First-principles data

rhombohedral As2SnZn (R3m); PET-OMat-S (machine-learned potential); unit cell volume (hexagonal axes, 12 atoms) 316.4 Å³